Calculated properties

According to r2SCAN, Mn5Co3 (Cmmm) has a formation energy per atom of -0.16 eV atom⁻¹.